Simulation summary

Fm-3m Al(111) on P21/c La2SiO5(100)
functional: r2SCAN+rVV10
shortest interfacial contact distance: 1.83 Å
interfacial dipole energy: 2.32 eV